At the r2SCAN+SOC level, free carriers (electrons) in FeSbSe in P21/c, monoclinic (remark: The undoped crystal's own electrons and holes change the coefficient by 10 μV/K or more up to 10¹⁹ per cm³ at 600 K and up to 10²⁰ at 900 K, and the second set's often at heavier doping and lower temperature too. Those values hang on the gap, and on giving electrons and holes the same relaxation time. r2SCAN usually makes a gap too narrow) shows a Seebeck coefficient at 900 K (doping 1e+18 per cm³) of -169 μV/K, a Seebeck coefficient at 900 K (doping 1e+19 per cm³) of -247 μV/K, a Seebeck coefficient at 900 K (doping 1e+20 per cm³) of -417 μV/K and a Seebeck coefficient at 900 K (doping 1e+21 per cm³) of -254 μV/K.

According to r2SCAN+SOC, free carriers (electrons) in MgCu2SiTe3S in Cm, monoclinic has a Seebeck coefficient at 900 K (doping 1e+18 per cm³) of -610 μV/K, a Seebeck coefficient at 900 K (doping 1e+19 per cm³) of -423 μV/K, a Seebeck coefficient at 900 K (doping 1e+20 per cm³) of -243 μV/K and a Seebeck coefficient at 900 K (doping 1e+21 per cm³) of -120 μV/K.

According to r2SCAN+SOC, free carriers (electrons) in cubic perovskite CdCsF3 has a Seebeck coefficient at 900 K (doping 1e+18 per cm³) of -527 μV/K, a Seebeck coefficient at 900 K (doping 1e+19 per cm³) of -330 μV/K and a Seebeck coefficient at 900 K (doping 1e+20 per cm³) of -149 μV/K.

According to HSE06+SOC, electrons in Sr2ZnS3 in Pnma has a Seebeck coefficient at 900 K (doping 1e+18 per cm³) of -559 μV/K, a Seebeck coefficient at 900 K (doping 1e+19 per cm³) of -362 μV/K and a Seebeck coefficient at 900 K (doping 1e+20 per cm³) of -180 μV/K.

According to r2SCAN+SOC, holes in Sr2CrN3 in P-1 (remark: The undoped crystal's own electrons and holes change the coefficient by 10 μV/K or more up to 10¹⁸ per cm³ at 600 K and up to 10¹⁹ at 900 K, and the second set's often at heavier doping and lower temperature too. Those values, of which some even have their sign reversed, hang on the gap, and on giving electrons and holes the same relaxation time. r2SCAN usually makes a gap too narrow. HSE06 gives these bands a gap of 1.94 eV) has a Seebeck coefficient at 900 K (doping 1e+18 per cm³) of -337 μV/K, a Seebeck coefficient at 900 K (doping 1e+19 per cm³) of 204 μV/K, a Seebeck coefficient at 900 K (doping 1e+20 per cm³) of 380 μV/K and a Seebeck coefficient at 900 K (doping 1e+21 per cm³) of 182 μV/K.

According to r2SCAN+SOC, free carriers (electrons) in InTlS2-III (remark: The undoped crystal's own electrons and holes change the coefficient by 10 μV/K or more up to 10¹⁸ per cm³ at 600 K and up to 10¹⁹ at 900 K, and the second set's often at heavier doping and lower temperature too. Those values hang on the gap, and on giving electrons and holes the same relaxation time. r2SCAN usually makes a gap too narrow. HSE06 gives these bands a gap of 0.82 eV) has a Seebeck coefficient at 900 K (doping 1e+18 per cm³) of -121 μV/K, a Seebeck coefficient at 900 K (doping 1e+19 per cm³) of -310 μV/K and a Seebeck coefficient at 900 K (doping 1e+20 per cm³) of -175 μV/K.

At the r2SCAN+SOC level, free carriers (electrons) in Bi3SbTe6 in P21/m, monoclinic (remark: The undoped crystal's own electrons and holes change the coefficient by 10 μV/K or more up to 10¹⁹ per cm³ at 600 K and up to 10²⁰ at 900 K, and the second set's often at heavier doping and lower temperature too. Those values hang on the gap, and on giving electrons and holes the same relaxation time. r2SCAN usually makes a gap too narrow. HSE06 gives these bands a gap of 0.48 eV) shows a Seebeck coefficient at 900 K (doping 1e+18 per cm³) of -109 μV/K, a Seebeck coefficient at 900 K (doping 1e+19 per cm³) of -146 μV/K, a Seebeck coefficient at 900 K (doping 1e+20 per cm³) of -198 μV/K and a Seebeck coefficient at 900 K (doping 1e+21 per cm³) of -64 μV/K.

At the HSE06+SOC level, p-type carriers in RbZn2BO3Cl2 in R32, rhombohedral shows a Seebeck coefficient at 900 K (doping 1e+18 per cm³) of 761 μV/K, a Seebeck coefficient at 900 K (doping 1e+19 per cm³) of 563 μV/K, a Seebeck coefficient at 900 K (doping 1e+20 per cm³) of 364 μV/K and a Seebeck coefficient at 900 K (doping 1e+21 per cm³) of 165 μV/K.

At the r2SCAN+SOC level, holes in PbCl2-type ThS2 in Pnma shows a Seebeck coefficient at 900 K (doping 1e+18 per cm³) of 700 μV/K, a Seebeck coefficient at 900 K (doping 1e+19 per cm³) of 504 μV/K, a Seebeck coefficient at 900 K (doping 1e+20 per cm³) of 314 μV/K and a Seebeck coefficient at 900 K (doping 1e+21 per cm³) of 148 μV/K.

At the r2SCAN+SOC level, holes in La2WN4 in Fddd shows a Seebeck coefficient at 900 K (doping 1e+18 per cm³) of 814 μV/K, a Seebeck coefficient at 900 K (doping 1e+19 per cm³) of 616 μV/K, a Seebeck coefficient at 900 K (doping 1e+20 per cm³) of 418 μV/K and a Seebeck coefficient at 900 K (doping 1e+21 per cm³) of 224 μV/K.

At the r2SCAN+SOC level, free carriers (electrons) in magnesium zinc sulfide (MgZn3S4) in I-42m, tetragonal shows a Seebeck coefficient at 900 K (doping 1e+18 per cm³) of -446 μV/K, a Seebeck coefficient at 900 K (doping 1e+19 per cm³) of -253 μV/K and a Seebeck coefficient at 900 K (doping 1e+20 per cm³) of -97 μV/K.

At the r2SCAN+SOC level, p-type carriers in barium strontium oxide (BaSr2O3) in P-3m1, trigonal shows a Seebeck coefficient at 900 K (doping 1e+18 per cm³) of 912 μV/K, a Seebeck coefficient at 900 K (doping 1e+19 per cm³) of 714 μV/K, a Seebeck coefficient at 900 K (doping 1e+20 per cm³) of 516 μV/K and a Seebeck coefficient at 900 K (doping 1e+21 per cm³) of 319 μV/K.